Simulation summary

Calculations on ScInW2O8 (P-3m1) with r2SCAN yield a cell volume V (Z = 1) of 216.4 Å³. Calculations on K2AuAs (Cmcm) with r2SCAN+rVV10 yield a unit cell volume (Z = 4) of 457.9 Å³. With vdW-DF3-opt1, we obtain for ZrTi5N6 (P4/mmm) a volume of the conventional unit cell (12 atoms) of 118.6 Å³. Calculations on titanium diantimonide (TiSb2) (I4/mcm) with PET-OMat-S (machine-learned potential) yield a unit cell volume of 263.8 Å³ and a number of atoms in the cell of 12. With PBE, we obtain for ordered TaAs0.5P0.5 (Imm2) a unit cell volume (8 atoms) of 133.8 Å³. Calculations on Sn2VMn3O8 (C2/m) with PBE+U yield a unit cell volume of 730.8 Å³ and a number of formula units Z of 4. With PET-OMAD-S (machine-learned potential), we obtain for Li2PtGa (F-43m) a cell volume V of 214.7 Å³ and a number of atoms in the cell of 16. Calculations on SiB2O5 (C2) with r2SCAN yield a cell volume V (Z = 2) of 226.9 Å³. With HSE06, we obtain for Pb4Al6O12Te (I-43m) a volume of the unit cell (46 atoms) of 834.2 Å³. Calculations on MgZr4Ag (P4/mmm) with LDA yield a cell volume V (6 atoms) of 123.8 Å³ and a volume per atom of 20.63 Å³. With PBEsol, we obtain for K4CuP2 (R-3m) a cell volume (hexagonal axes, Z = 3) of 678.8 Å³ and a volume per atom of 32.33 Å³. Calculations on HgZn3S2Te2 (R3m) with vdW-DF3-opt1 yield a conventional cell volume (hexagonal axes) of 602.3 Å³ and a number of formula units Z of 3. Calculations on CoPt6Ni5 (Cmmm) with EAM (force field) yield a cell volume V (24 atoms) of 303.8 Å³. Calculations on harmunite (monocalcium ferrite) with r2SCAN yield a unit cell volume of 295.4 Å³ and a number of formula units Z of 4. With AM05, we obtain for Rb2TlCl5 (I4mm) a volume of the conventional unit cell (16 atoms) of 577.9 Å³ and a volume per atom of 36.12 Å³. Calculations on NbW (Cmmm) with BLYP yield a unit cell volume (4 atoms) of 70.42 Å³. Calculations on ZnPbO3 (R-3) with PBEsol yield a cell volume V (hexagonal axes) of 368.0 Å³, a number of atoms in the cell of 30 and a volume per atom of 12.27 Å³. With PET-OMat-S (machine-learned potential), we obtain for MnFe2Pd3Ni6 (Pmm2) a cell volume (Z = 1) of 148.7 Å³. Calculations on LiLuC2O6 (R-3) with PBEsol yield a cell volume V (hexagonal axes) of 311.3 Å³ and a number of formula units Z of 3. With r2SCAN+SOC, we obtain for Zn3CdSb4P4 (P1) a conventional cell volume (12 atoms) of 287.4 Å³. With PET-OMat-S (machine-learned potential), we obtain for Nb2CrCN2 (Pm) a unit cell volume (Z = 1) of 61.92 Å³. Calculations on TiV2S4Se2 (P-3m1) with r2SCAN+rVV10 yield a unit cell volume (Z = 1) of 172.7 Å³ and a volume per atom of 19.19 Å³. Calculations on HgBi3 (I4/mmm) with vdW-DF-cx yield a unit cell volume (8 atoms) of 231.0 Å³. With r2SCAN+U, we obtain for NiPd2O3 (C2/m) a conventional cell volume (Z = 8) of 556.3 Å³. With PBEsol, we obtain for RbNaCuSb (P2_1/m) a volume of the conventional unit cell of 228.7 Å³ and a number of atoms in the cell of 8. With LDA, we obtain for MoReTe4 (P-6m2) a unit cell volume (6 atoms) of 143.7 Å³. With HSE06, we obtain for BaCaNi2Ru2Ge4 (C222) a cell volume V of 372.4 Å³, a number of formula units Z of 2 and a volume per atom of 18.62 Å³. With r2SCAN, we obtain for ReRh3Be16Al4 (P-43m) a conventional cell volume (Z = 1) of 229.0 Å³. Calculations on Al4P2AsSb (Pmm2) with PBEsol yield a unit cell volume of 184.4 Å³ and a number of formula units Z of 1. With r2SCAN, we obtain for PtCo2Ni2Si10 (R3m) a unit cell volume (hexagonal axes, Z = 3) of 597.4 Å³. Calculations on ordered Sn0.5Ge0.3Si0.2 (Cm) with PBE yield a unit cell volume (20 atoms) of 578.7 Å³. Calculations on BaZnNF (P4/nmm) with SevenNet-0 (machine-learned potential) yield a cell volume of 134.3 Å³, a number of atoms in the cell of 8 and a volume per atom of 16.79 Å³.